Calculated properties

Formula; Symmetry; Method; Remark; Result
MgZn₂In₂Se₆; P1; PBEsol; -; "unit cell volume 283.4 Å³; number of atoms in the cell 11; volume per atom 25.77 Å³"
Nb₃WO₈; C222; revPBE; -; "unit cell volume 286.0 Å³; number of formula units Z 2; volume per atom 11.92 Å³"
AlGa₂N₃; Imm2; MACE-MPA-0+D3(BJ) (machine-learned potential); -; "unit cell volume 132.9 Å³; number of atoms in the cell 12; volume per atom 11.07 Å³"
Zn4S3Se; P-43m; PBEsol; -; "unit cell volume 160.0 Å³; number of formula units Z 1"
Mn₂IrPd; C2/m; PBEsol; -; "unit cell volume 107.5 Å³; number of formula units Z 2"
Rb6V11O28; P1; r²SCAN+U; -; "unit cell volume 700.2 Å³; number of formula units Z 1; volume per atom 15.56 Å³"
LiPd₂FeO₄; C2/m; PBEsol; -; "unit cell volume 162.0 Å³; number of formula units Z 2"
HfCuGa; P6̄m2; r²SCAN+rVV10+SOC; -; "unit cell volume 95.13 Å³; number of atoms in the cell 6; volume per atom 15.85 Å³"
CsKBa₅Nb₈O₂₆; P4/mmm; r2SCAN; -; "unit cell volume 651.9 Å³; number of formula units Z 1; volume per atom 15.90 Å³"
TiVO₄(NO₃); Pbca; r²SCAN+rVV10; -; "unit cell volume (Z = 8) 1050 Å³; volume per atom 13.12 Å³"
RbNbO(P₂O₇); P2₁/c; r2SCAN; -; "unit cell volume 748.3 Å³; number of formula units Z 4; volume per atom 15.59 Å³"
BaGa2TiO6; P21/c; r2SCAN; -; "unit cell volume 548.0 Å³; number of atoms in the cell 40"
Mn₄Ni₄As₃P; P4̄3m; r2SCAN; -; "unit cell volume 172.6 Å³; number of atoms in the cell 12"
RbNdS₂; R3̄m; PBEsol; -; unit cell volume (hexagonal axes, Z = 3) 336.1 Å³
Nb₂CdCl₆; C2/m; LDA; -; "unit cell volume 355.2 Å³; number of formula units Z 2"
YNiC₂; Amm2; rVV10; -; "unit cell volume 99.76 Å³; number of atoms in the cell 8"
In2SbSe2; P-3m1; r²SCAN+rVV10; -; unit cell volume (10 atoms) 309.3 Å³
Zr₄TiGa; P4/mmm; MACE-MPA-0 (machine-learned potential); doubtful: it relaxed to a cell whose proportions differ from the given one's by over 8%; "unit cell volume 125.4 Å³; number of formula units Z 1; volume per atom 20.90 Å³"
Hf₂GeN; P6₃/mmc; SevenNet-l3i5 (machine-learned potential); -; "unit cell volume 121.3 Å³; number of formula units Z 2"
RbFeHfS₃; P1̄; r2SCAN; -; "unit cell volume 561.4 Å³; number of atoms in the cell 24; volume per atom 23.39 Å³"
Ge₃Si₅; Pm; SevenNet-l3i5 (machine-learned potential); -; "unit cell volume 172.1 Å³; number of formula units Z 1; volume per atom 21.52 Å³"
K₇Mo₃O₁₃; Cmc2₁; r²SCAN+U; -; "unit cell volume 2063 Å³; number of atoms in the cell 92; volume per atom 22.42 Å³"
Ba₃SrSn₂S₈; C2; HSE06; -; "unit cell volume 837.2 Å³; number of atoms in the cell 28"
Ti₄SnSiN₂; P6̄m2; r²SCAN+SOC; -; "unit cell volume 106.3 Å³; number of atoms in the cell 8"